DFT results

AlAuV4C2 in P-6m2, #187 by PET-MAD-S 1.6 (machine-learned potential) -> unit-cell volume (8 atoms) 96.51 Å³
BiAg2XeF11 in C2/c, #15 by r²SCAN+rVV10 -> cell volume (Z = 4) 937.2 Å³
V3Ta2Si in P63/mmc, #194 by GGA-PBEsol -> volume of the unit cell (12 atoms) 171.2 Å³
In3Pt2 in P-3m1, #164 by GGA-PBE -> unit cell volume 103.9 Å³, number of atoms in the cell 5
Ge2MgSSe2 in P-3m1, #164 by B1WC -> unit cell volume 122.4 Å³, number of formula units Z 1
K2CeCu2S4 in C2/m by GGA-PBEsol -> unit cell volume 391.9 Å³, number of atoms in the cell 18
Ti4YN5 in P3, #143 by r²SCAN -> unit cell volume (Z = 6) 646.8 Å³
Ga2ZnW in I-4m2, #119 by LDA -> volume of the conventional unit cell (Z = 2) 113.0 Å³, volume per atom 14.13 Å³
PtTa3S4Te4 in R3m, #160 by r²SCAN -> unit-cell volume (hexagonal axes) 869.4 Å³, number of atoms in the cell 36
TaHfYO6 in C2/c, #15 by HSE06 -> volume of the unit cell (Z = 8) 854.6 Å³, volume per atom 11.87 Å³
NbWCN in Amm2 by r²SCAN -> unit-cell volume (16 atoms) 170.7 Å³
AlGeTe in R-3m, #166 by r²SCAN+rVV10 -> volume of the conventional unit cell (hexagonal axes) 504.5 Å³, number of atoms in the cell 18, volume per atom 28.03 Å³
IrRhCa in P4122, #91 by r²SCAN -> unit cell volume (12 atoms) 212.5 Å³, volume per atom 17.71 Å³
RhNaRb2I4Br2 in C2/m, #12 by LDA -> unit-cell volume (Z = 2) 674.3 Å³, volume per atom 33.71 Å³
CsIrS2 in P63/mmc by r²SCAN+D3(BJ) -> unit cell volume (8 atoms) 175.9 Å³
FeTi3S6 in R-3, #148 by GFN1-xTB (tight binding) (remark: doubtful: it relaxed to a cell whose proportions differ from the given one's by over 8%) -> cell volume V (hexagonal axes, Z = 3) 480.9 Å³
Ti3SnO8 in P-43m by HSE12s+SOC -> cell volume 113.8 Å³, number of formula units Z 1
face-centered cubic Al by LDA -> unit-cell volume (4 atoms) 63.19 Å³
AgIn3Sb2Te2 in P-4m2 by HISS+SOC -> cell volume 272.6 Å³, number of atoms in the cell 8
Au2La3 in I4/mmm, #139 by SevenNet-l3i5 (machine-learned potential) (remark: doubtful: it relaxed to a cell whose proportions differ from the given one's by over 8%) -> volume of the unit cell (10 atoms) 302.3 Å³, volume per atom 30.23 Å³
Mo3Ta3Sb2 in R32, #155 by PET-OMat-S (machine-learned potential) -> conventional cell volume (hexagonal axes) 423.3 Å³, number of formula units Z 3
In6Hg3Hf2La in C2/m, #12 by GGA-PBEsol -> cell volume (Z = 2) 537.9 Å³
Al4Ni in P3121, #152 by GGA-PBEsol -> cell volume V (Z = 3) 233.7 Å³
Cd2RbKF6 in Fm-3m, #225 by GGA-PBE -> unit-cell volume (40 atoms) 721.4 Å³